compound & space group & method & result \\
\hline
BaAlAuGa2 & Imm2 & DFT (r2SCAN) & cell volume (10 atoms) 225.9 Å³ \\
CsRbGeF$_4$Br$_2$ & I-4m2 & hybrid DFT (HSE06) & cell volume (18 atoms) 502.5 Å³; volume per atom 27.92 Å³ \\
Ti$_3$VSi$_8$ & Amm2 & DFT-LDA & cell volume 318.7 Å³; number of atoms in the cell 24 \\
In$_2$HfO$_5$ & Cmcm & DFT (PBEsol) & cell volume (32 atoms) 456.3 Å³ \\